[CHGNet 0.3.0 (machine-learned potential)] PtSi₂C₂Sn (Imm2): unit-cell volume (Z = 2) = 175.1 Å³, volume per atom = 14.59 Å³
[r²SCAN+rVV10] emplectite (CuBiS₂): unit-cell volume = 345.3 Å³, number of atoms in the cell = 16
[r²SCAN+rVV10] V₂SrO₆ (C2/m): unit-cell volume (18 atoms) = 262.3 Å³
[RPBE] α-KHF₂: unit-cell volume = 253.8 Å³, number of atoms in the cell = 16
[MACE-MPA-0 (machine-learned potential)] Al₃Ga₄As₇ (R3): unit-cell volume (hexagonal axes, 42 atoms) = 988.3 Å³
[r2SCAN] FeCu₆O₈ (Fm3̄m): unit-cell volume (60 atoms) = 736.2 Å³
[r2SCAN] Pu₃Pa₂CeN₆ (C2/m): unit-cell volume = 372.5 Å³, number of atoms in the cell = 24, volume per atom = 15.52 Å³
[SevenNet-0 (machine-learned potential)] GeSiN2O (P21): unit-cell volume = 132.1 Å³, number of atoms in the cell = 10
[r2SCAN] CaTiSe2 (P-1): unit-cell volume = 1126 Å³, number of formula units Z = 12
[LDA] ScYN₂ (P4/mmm): unit-cell volume (Z = 1) = 50.06 Å³
[PBEsol] PbSnBa₂O₆ (I4/m): unit-cell volume = 296.4 Å³, number of atoms in the cell = 20, volume per atom = 14.82 Å³
[r²SCAN+U] NpFr₄F₁₀ (I4/m): unit-cell volume (Z = 2) = 744.9 Å³, volume per atom = 24.83 Å³
[r2SCAN] RhGdPO (P4/nmm): unit-cell volume = 127.5 Å³, number of atoms in the cell = 8
[r2SCAN] TaAsO₅ (Ama2): unit-cell volume (56 atoms) = 852.3 Å³
[PBE] CdIn2S4 (Fd-3m): unit-cell volume (Z = 8) = 1331 Å³
[GAM] Al₄CuAu₃La₂ (P4̄m2): unit-cell volume (Z = 1) = 206.4 Å³
[LDA] BaCdGa3 (F222): unit-cell volume (20 atoms) = 443.4 Å³
[r²SCAN+rVV10] Ga₂SiTe₅ (C2): unit-cell volume = 2073 Å³, number of atoms in the cell = 64
[PBEsol] Al2NP (R3m): unit-cell volume (hexagonal axes) = 180.2 Å³, number of atoms in the cell = 12
[r2SCAN] ZnHgS₂ (R3m): unit-cell volume (hexagonal axes) = 271.8 Å³, number of atoms in the cell = 12
[r²SCAN+rVV10] Bi₄Mg₅Sr (P3̄m1): unit-cell volume (Z = 1) = 296.0 Å³
[r2SCAN] Cd₄Hf₃B₄ (R3̄m): unit-cell volume (hexagonal axes, Z = 3) = 496.3 Å³, volume per atom = 15.04 Å³
[PBEsol] CuAuF₆ (P2₁/c): unit-cell volume = 227.5 Å³, number of formula units Z = 2, volume per atom = 14.22 Å³
[MACE-MPA-0 (machine-learned potential)] MoW₂Si₆ (Fmmm): unit-cell volume = 486.9 Å³, number of formula units Z = 4